First-principles data

La$_{2}$SiO$_{5}$ (space group C2/c, No. 15), at 600 K
functional: r2SCAN
cubic force at classical thermal amplitudes (% of harmonic): 20
four-phonon share of heat-carrying phonon scattering in per cent: 28
wave-like tunneling share of κ$_{L}$ in percent: 58

Al$_{5}$As$_{2}$PSe$_{3}$ (space group Pmm2, No. 25), at 300 K
functional: r2SCAN
cubic force at classical thermal amplitudes (% of harmonic): 16
four-phonon share of heat-carrying phonon scattering in per cent: 14
wave-like tunneling share of κ$_{L}$ in percent: 1

LuWO$_{4}$ (space group P2/c, No. 13), at 600 K
functional: r²SCAN+U
cubic force at classical thermal amplitudes (% of harmonic): 20
four-phonon share of heat-carrying phonon scattering in per cent: 9
wave-like tunneling share of κ$_{L}$ in percent: 14

Na3Ca3InP4 (space group P63mc), at 300 K
functional: r2SCAN
cubic force at classical thermal amplitudes (% of harmonic): 21
four-phonon share of heat-carrying phonon scattering in per cent: 14
wave-like tunneling share of κ$_{L}$ in percent: 33